Calculated properties

When cubic strontium molybdenum selenide (SrMoSe3) (Pm-3m) is calculated with DFT-HSE06, the mean density of states in a window of roughly ±0.2 eV centred on EF is 0.550 states/eV per atom.
When tetragonal magnesium palladium selenide (MgPd5Se) (P4/mmm) (on the lattice of MgPd5Te) is calculated with optB86b-vdW, the mean density of states in a window of roughly ±0.2 eV centred on EF is 0.325 states/eV per atom.